Computed values

formula; space group; theory; result
Rh4Cu5; I4/mmm; GGA-PBEsol; unit cell volume (Z = 2) 224.4 Å³
Sr2NiUO6; P21/c; HSEsol; unit cell volume (20 atoms) 262.8 Å³
SrGeO3 (strontium metagermanate); P-1; HSEsol; "unit cell volume 476.1 Å³; number of formula units Z 6"
Sr3HfSnO7; I4mm; r²SCAN; unit cell volume (Z = 2) 347.0 Å³
zinc aluminate spinel; -; HSE; "unit cell volume 529.4 Å³; number of atoms in the cell 56"
MgMnInCl5; C2/c; r²SCAN+U+rVV10; "unit cell volume 832.3 Å³; number of atoms in the cell 32"
AlInGa2Cu2O8; Pm; GGA-PBE; "unit cell volume 157.5 Å³; number of formula units Z 1; volume per atom 11.25 Å³"
HfSnSe4; P2/m; r²SCAN+D3(BJ); "unit cell volume 155.9 Å³; number of formula units Z 1"
GdFe2Si2; I4/mmm; SevenNet-l3i5 (machine-learned potential); unit cell volume (Z = 2) 151.6 Å³
RbPdAuCl4; P21/c; r²SCAN; "unit cell volume 793.8 Å³; number of formula units Z 4"
ordered Zr0.5Ti0.5SiO4; I-4; MACE-MPA-0+D3(BJ) (machine-learned potential); "unit cell volume (24 atoms) 227.8 Å³; volume per atom 9.492 Å³"
Sc3NiAl3Ge2; P-62m; r²SCAN; unit cell volume (Z = 1) 151.6 Å³